At the HSE06 + spin-orbit coupling level, In0.625Al0.375As/In0.4375Al0.5625As on InP(001) shows an electron barrier from the first layer into the second of 0.261 eV, a hole barrier from the first layer into the second of 0.118 eV, a calculated first layer's gap of 1.149 eV and a calculated second layer's gap of 1.528 eV. According to HSE06 + spin-orbit coupling, the GaAs/Al$_{0.25}$Ga$_{0.75}$As$_{0.4375}$P$_{0.5625}$ heterojunction on a (110) GaAs substrate has an electron barrier from the first layer into the second of 0.283 eV, a hole barrier from the first layer into the second of 0.329 eV, a calculated first layer's gap of 1.304 eV and a calculated second layer's gap of 1.915 eV. According to HSE06 + spin-orbit coupling, the Hg$_{0.3125}$Cd$_{0.3125}$Mg$_{0.375}$Se/GaSb heterojunction on a (110) GaSb substrate (remark: this method failed a lab check: barrier for electrons) has an electron barrier from the first layer into the second of 0.545 eV. According to a dielectric-dependent hybrid + spin-orbit coupling, the KTaO$_3$/Ba$_{0.5}$Pb$_{0.5}$Hf$_{0.25}$Ti$_{0.75}$O$_3$ heterojunction on a (001) NdScO$_3$ substrate (remark: this method failed a lab check: barrier for electrons) has an electron barrier from the first layer into the second of -0.272 eV. According to HSE06 + spin-orbit coupling, the Ge/Ge$_{0.3125}$Si$_{0.6875}$ heterojunction on a (001) Ge substrate has an electron barrier from the first layer into the second of -0.518 eV, a hole barrier from the first layer into the second of 0.371 eV, a calculated first layer's gap of 0.716 eV and a calculated second layer's gap of 0.568 eV. According to a dielectric-dependent hybrid + spin-orbit coupling, the Ag0.5Na0.5NbO3/LaAlO3 heterojunction on a (001) Ag0.5Na0.5NbO3 substrate (remark: this method failed a lab check: barrier for electrons) has an electron barrier from the first layer into the second of 2.210 eV. According to HSE06 + spin-orbit coupling, the Al$_{0.5}$In$_{0.5}$P/AlAs heterojunction on a (001) GaAs substrate has an electron barrier from the first layer into the second of -0.0114 eV, a hole barrier from the first layer into the second of -0.217 eV, a calculated first layer's gap of 2.20 eV and a calculated second layer's gap of 1.97 eV. According to HSE06 + spin-orbit coupling, the Al$_{0.0625}$Ga$_{0.9375}$As$_{0.0625}$Sb$_{0.9375}$/Ga$_{0.5625}$Al$_{0.4375}$Sb heterojunction on a (001) GaSb substrate has an electron barrier from the first layer into the second of 0.416 eV, a hole barrier from the first layer into the second of 0.141 eV, a calculated first layer's gap of 0.563 eV and a calculated second layer's gap of 1.120 eV. According to HSE06 + spin-orbit coupling, the InP/In$_{0.5625}$Al$_{0.4375}$As$_{0.5}$P$_{0.5}$ heterojunction on a (001) InP substrate has an electron barrier from the first layer into the second of 0.356 eV, a hole barrier from the first layer into the second of -0.065 eV, a calculated first layer's gap of 1.384 eV and a calculated second layer's gap of 1.675 eV. According to HSE06 + spin-orbit coupling, the Ga$_{0.3125}$In$_{0.6875}$P/Ge heterojunction on a (110) Ge substrate (remark: this method failed a lab check: barrier for electrons) has an electron barrier from the first layer into the second of -0.108 eV. At the HSE06 + spin-orbit coupling level, the Zn$_{0.5625}$Hg$_{0.4375}$S/MgSe$_{0.75}$S$_{0.25}$ heterojunction on a (001) ZnSe substrate shows an electron barrier from the first layer into the second of 1.369 eV, a calculated first layer's gap of 1.719 eV and a calculated second layer's gap of 3.569 eV. At the HSE06 + spin-orbit coupling level, In0.25Al0.75As/In0.4375Al0.5625As on InP(001) shows an electron barrier from the first layer into the second of -0.197 eV, a hole barrier from the first layer into the second of -0.029 eV, a calculated first layer's gap of 1.753 eV and a calculated second layer's gap of 1.528 eV. At the HSE06 + spin-orbit coupling level, the In$_{0.25}$Al$_{0.1875}$Ga$_{0.5625}$As/Al$_{0.625}$Ga$_{0.375}$As$_{0.75}$Sb$_{0.25}$ heterojunction on a (001) GaAs substrate shows an electron barrier from the first layer into the second of 0.279 eV, a hole barrier from the first layer into the second of -0.124 eV, a calculated first layer's gap of 1.26 eV and a calculated second layer's gap of 1.42 eV. At the HSE06 + spin-orbit coupling level, the Al$_{0.625}$In$_{0.375}$P/GaAs heterojunction on a (001) GaAs substrate shows an electron barrier from the first layer into the second of -0.0372 eV, a hole barrier from the first layer into the second of -0.800 eV, a calculated first layer's gap of 2.14 eV and a calculated second layer's gap of 1.30 eV. At the HSE06 + spin-orbit coupling level, the Al$_{0.625}$In$_{0.375}$As/In$_{0.875}$Al$_{0.125}$As$_{0.625}$P$_{0.375}$ heterojunction on a (110) InP substrate shows an electron barrier from the first layer into the second of -0.431 eV, a hole barrier from the first layer into the second of -0.146 eV, a calculated first layer's gap of 1.559 eV and a calculated second layer's gap of 0.981 eV. At the HSE06 + spin-orbit coupling level, the Cd$_{0.6875}$Zn$_{0.3125}$Se/Zn$_{0.25}$Cd$_{0.4375}$Mg$_{0.3125}$S$_{0.3125}$Se$_{0.5625}$Te$_{0.125}$ heterojunction on a (001) InP substrate shows an electron barrier from the first layer into the second of 0.349 eV, a hole barrier from the first layer into the second of 0.0925 eV, a calculated first layer's gap of 1.56 eV and a calculated second layer's gap of 2.00 eV. At the a dielectric-dependent hybrid + spin-orbit coupling level, the KTaO$_3$/AgNb$_{0.5}$Ta$_{0.5}$O$_3$ heterojunction on a (001) KTaO$_3$ substrate (remark: this method failed a lab check: barrier for electrons) shows an electron barrier from the first layer into the second of -0.341 eV. According to HSE06 + spin-orbit coupling, the Ga$_{0.9375}$In$_{0.0625}$As/Ga$_{0.375}$Al$_{0.625}$As heterojunction on a (001) GaAs substrate has an electron barrier from the first layer into the second of 0.376 eV, a hole barrier from the first layer into the second of 0.387 eV, a calculated first layer's gap of 1.191 eV and a calculated second layer's gap of 1.955 eV. According to HSE06 + spin-orbit coupling, the MgTe$_{0.25}$S$_{0.75}$/Mg$_{0.75}$Cd$_{0.25}$Se heterojunction on a (001) InP substrate has an electron barrier from the first layer into the second of -0.535 eV, a hole barrier from the first layer into the second of 0.303 eV, a calculated first layer's gap of 3.087 eV and a calculated second layer's gap of 2.855 eV. At the HSE06 + spin-orbit coupling level, CdS0.8125Se0.1875/MgSe on InP(110) shows an electron barrier from the first layer into the second of 1.218 eV, a hole barrier from the first layer into the second of 0.402 eV, a calculated first layer's gap of 1.914 eV and a calculated second layer's gap of 3.533 eV. At the a dielectric-dependent hybrid + spin-orbit coupling level, the CaHfO$_3$/BaTiO$_3$ heterojunction on a (001) PrScO$_3$ substrate (remark: this method failed a lab check: barrier for electrons) shows an electron barrier from the first layer into the second of -2.770 eV. According to HSE06 + spin-orbit coupling, the Cd$_{0.875}$Zn$_{0.125}$Te/Cd$_{0.4375}$Mg$_{0.5625}$Se$_{0.125}$Te$_{0.875}$ heterojunction on a (001) Zn$_{0.25}$Cd$_{0.75}$Te substrate has an electron barrier from the first layer into the second of 0.329 eV, a hole barrier from the first layer into the second of 0.464 eV, a calculated first layer's gap of 1.30 eV and a calculated second layer's gap of 2.10 eV. According to HSE06 + spin-orbit coupling, the Zn$_{0.4375}$Cd$_{0.125}$Mg$_{0.4375}$S$_{0.125}$Se$_{0.8125}$Te$_{0.0625}$/MgSe heterojunction on a (001) InP substrate has an electron barrier from the first layer into the second of 0.410 eV, a hole barrier from the first layer into the second of 0.701 eV, a calculated first layer's gap of 2.412 eV and a calculated second layer's gap of 3.524 eV. At the HSE06 + spin-orbit coupling level, the Ga$_{0.0625}$Al$_{0.9375}$As/Ge$_{0.875}$Si$_{0.125}$ heterojunction on a (110) GaAs substrate (remark: this method failed a lab check: barrier for electrons) shows an electron barrier from the first layer into the second of -0.069 eV. According to HSE06 + spin-orbit coupling, the GaSb$_{0.375}$As$_{0.625}$/Ga$_{0.4375}$In$_{0.5625}$As heterojunction on a (001) InP substrate has an electron barrier from the first layer into the second of -0.377 eV, a hole barrier from the first layer into the second of 0.341 eV, a calculated first layer's gap of 0.637 eV and a calculated second layer's gap of 0.601 eV. Experimentally, the interface of AlSb with InAs has a conduction band offset of 1.35 eV (in size) and a valence band offset of 0.13 eV (in size). According to HSE06 + spin-orbit coupling, the AlSb/InAs heterojunction on a (110) InAs substrate has an electron barrier from the first layer into the second of -1.339 eV, a hole barrier from the first layer into the second of 0.277 eV, a calculated first layer's gap of 1.362 eV and a calculated second layer's gap of 0.300 eV. According to HSE06 + spin-orbit coupling, the In$_{0.5625}$Al$_{0.4375}$As$_{0.4375}$P$_{0.5625}$/In$_{0.5}$Al$_{0.3125}$Ga$_{0.1875}$As heterojunction on a (110) InP substrate has an electron barrier from the first layer into the second of -0.264 eV, a hole barrier from the first layer into the second of -0.221 eV, a calculated first layer's gap of 1.59 eV and a calculated second layer's gap of 1.11 eV. At the a dielectric-dependent hybrid + spin-orbit coupling level, the LaY$_{0.5}$Sc$_{0.5}$O$_3$/Ba$_{0.5}$Sr$_{0.5}$Hf$_{0.25}$Ti$_{0.75}$O$_3$ heterojunction on a (001) YLuO$_3$ substrate (remark: this method failed a lab check: barrier for electrons) shows an electron barrier from the first layer into the second of -2.97 eV. At the HSE06 + spin-orbit coupling level, Al0.5Ga0.5N/Al0.3125Ga0.6875N on Al0.5Ga0.5N(0001) shows an electron barrier from the first layer into the second of -0.227 eV, a calculated first layer's gap of 4.297 eV and a calculated second layer's gap of 3.907 eV. At the HSE06 + spin-orbit coupling level, the In$_{0.125}$Al$_{0.75}$Ga$_{0.125}$Sb/Al$_{0.625}$Ga$_{0.375}$As$_{0.0625}$Sb$_{0.9375}$ heterojunction on a (001) Al$_{0.5625}$Ga$_{0.4375}$Sb substrate shows an electron barrier from the first layer into the second of -0.032 eV, a hole barrier from the first layer into the second of 0.000 eV, a calculated first layer's gap of 1.337 eV and a calculated second layer's gap of 1.305 eV. At the HSE06 + spin-orbit coupling level, the AlP$_{0.75}$As$_{0.25}$/Al$_{0.25}$In$_{0.75}$P heterojunction on a (001) GaAs substrate shows an electron barrier from the first layer into the second of 0.386 eV, a hole barrier from the first layer into the second of -0.254 eV, a calculated first layer's gap of 1.870 eV and a calculated second layer's gap of 2.002 eV. According to a dielectric-dependent hybrid + spin-orbit coupling, KNbO3/PbHfO3 on SrHf0.5Ti0.5O3(001) (remark: this method failed a lab check: barrier for electrons) has an electron barrier from the first layer into the second of 0.863 eV.